Calculated properties

r2SCAN meta-GGA gives MoPdPt [Pmmn] a reflectance (450 nm) of 65 %, a reflectance (550 nm) of 61 %, a reflectance (633 nm) of 61 % and a reflectance (650 nm) of 61 %.
r2SCAN meta-GGA gives Mg5Ag2 [Ibam] a reflectance (450 nm) of 81 %, a reflectance (550 nm) of 83 %, a reflectance (633 nm) of 83 % and a reflectance (650 nm) of 82 %.
r2SCAN meta-GGA gives Mg3Rh2Pd [Cmmm] a reflectance (450 nm) of 55 %, a reflectance (550 nm) of 60 %, a reflectance (633 nm) of 61 % and a reflectance (650 nm) of 60 %.
r2SCAN meta-GGA predicts that HfTaV4 [F-43m] has a reflectance (450 nm) of 63 %, a reflectance (550 nm) of 65 %, a reflectance (633 nm) of 61 % and a reflectance (650 nm) of 60 %.
r2SCAN+rVV10 gives Pt2InTe3 [P-3m1] a reflectance (450 nm) of 56 %, a reflectance (550 nm) of 57 %, a reflectance (633 nm) of 56 % and a reflectance (650 nm) of 57 %.
r2SCAN meta-GGA gives BaMgAu2In [I-4m2] a reflectance (450 nm) of 54 %, a reflectance (550 nm) of 62 %, a reflectance (633 nm) of 71 % and a reflectance (650 nm) of 72 %.
r2SCAN meta-GGA gives MgPd8Sn2 [Immm] a reflectance (450 nm) of 58 %, a reflectance (550 nm) of 61 %, a reflectance (633 nm) of 61 % and a reflectance (650 nm) of 61 %.
r2SCAN meta-GGA gives NbWMo4 [Cmmm] a reflectance (450 nm) of 60 %, a reflectance (550 nm) of 56 %, a reflectance (633 nm) of 60 % and a reflectance (650 nm) of 60 %.
r2SCAN+rVV10 predicts that Ag2AuAsSe4 [I-4] has a reflectance (450 nm) of 38 %, a reflectance (550 nm) of 33 %, a reflectance (633 nm) of 27 % and a reflectance (650 nm) of 27 %.
r2SCAN meta-GGA predicts that Pt8CuGa2 [C2/m] has a reflectance (450 nm) of 57 %, a reflectance (550 nm) of 64 %, a reflectance (633 nm) of 67 % and a reflectance (650 nm) of 67 %.
r2SCAN meta-GGA predicts that TiNi6Ga [P4/mmm] has a reflectance (450 nm) of 61 %, a reflectance (550 nm) of 64 %, a reflectance (633 nm) of 71 % and a reflectance (650 nm) of 72 %.
r2SCAN meta-GGA predicts that Mg3Zn3Al8 [Immm] has a reflectance (450 nm) of 83 %, a reflectance (550 nm) of 82 %, a reflectance (633 nm) of 80 % and a reflectance (650 nm) of 79 %.
r2SCAN meta-GGA gives Ag2BiSbSe4 [I-4m2] a reflectance (450 nm) of 61 %, a reflectance (550 nm) of 56 %, a reflectance (633 nm) of 58 % and a reflectance (650 nm) of 57 %.
r2SCAN meta-GGA predicts that Pt3Ag3Au [P63/m] has a reflectance (450 nm) of 56 %, a reflectance (550 nm) of 62 %, a reflectance (633 nm) of 66 % and a reflectance (650 nm) of 67 %.
r2SCAN meta-GGA gives Ti2AlN [R-3m] a reflectance (450 nm) of 54 %, a reflectance (550 nm) of 52 %, a reflectance (633 nm) of 48 % and a reflectance (650 nm) of 49 %.
r2SCAN meta-GGA predicts that Ta4InSiC2 [P-6m2] has a reflectance (450 nm) of 47 %, a reflectance (550 nm) of 50 %, a reflectance (633 nm) of 53 % and a reflectance (650 nm) of 53 %.